Calculated properties

Cs2MgSnBr6 (space group Fm-3m) by r²SCAN+rVV10 => enthalpy of formation -1.6 eV/atom
AgGa3As2Se2 (space group P-4m2) by r²SCAN+D3(BJ)-ATM => enthalpy of formation -0.5 eV/atom
Li₁₀Ca₉B₄₈Te₂F₁₀ (space group #123), no spin by r²SCAN+rVV10 => enthalpy of formation -1.2 eV/atom
CaAg₂SiTe₄ (space group #121) by r²SCAN+rVV10 => enthalpy of formation -0.5 eV/atom
Sr₃PuO₆ (space group #148) by r²SCAN+U => enthalpy of formation -3.1 eV/atom [expt.: Sr3PuO6 (phase not stated): formation enthalpy -3042.1 kJ/mol (single crystal, 298.15 K)]
C15 LuRh₂ (space group #227) by SCAN => enthalpy of formation -0.8 eV/atom
monoclinic V₆C₅ (space group #12) by DFT (r2SCAN) => enthalpy of formation -0.7 eV/atom
YbOSe (space group #129) by DFT (r2SCAN) => enthalpy of formation -2.4 eV/atom
Li₂SrNpF₈ (space group #5) by DFT (r2SCAN) => enthalpy of formation -3.8 eV/atom
ZnGa₂SnN₄ (space group #6) by PET-MAD-S 1.6 (machine-learned potential) => enthalpy of formation -0.4 eV/atom
CoAsO₄ (space group #12) by r²SCAN+U+rVV10 => enthalpy of formation -1.2 eV/atom
ordered AlSb₀.₁₂₅As₀.₈₇₅ (space group #216) by DFT (r2SCAN) => enthalpy of formation -0.6 eV/atom
Ag₆Se₂S (space group #15) by DFT (r2SCAN) => enthalpy of formation -0.1 eV/atom
Ag2ZnF4 (space group Pbam) by DFT (r2SCAN) => enthalpy of formation -1.8 eV/atom
Cr₀.₅Co₀.₅Si (space group #198), chemically disordered alloy by DFT (r2SCAN) => enthalpy of formation -0.3 eV/atom
PdAuAg2 (space group P-3m1) by TM => enthalpy of formation 0.4 eV/atom
K3La3ZrS8 (space group R-3m) by r²SCAN+rVV10 => enthalpy of formation -2.1 eV/atom
BiInO3 (space group Pna21) by DFT (r2SCAN) => enthalpy of formation -1.5 eV/atom
ordered Hg₀.₂₅Cd₀.₇₅Te (space group #121) by DFT (r2SCAN) => enthalpy of formation -0.5 eV/atom
C₁₀H₁₆O₄ (space group #4) by r²SCAN+rVV10 => enthalpy of formation -0.3 eV/atom
MoIr (space group #51) by vdW-DF3-opt2 (remark: doubtful: it includes the strain energy of another functional's geometry) => enthalpy of formation -0.3 eV/atom
trilithium nitride (space group #191) by optB86b-vdW => enthalpy of formation -0.5 eV/atom [expt.: formation enthalpy -0.4265 eV/atom (298 K)]
SrScGe (space group #139), no spin by DFT (r2SCAN) => enthalpy of formation -0.7 eV/atom
Co₃BeSi₄ (space group #166) by DFT (r2SCAN) => enthalpy of formation -0.4 eV/atom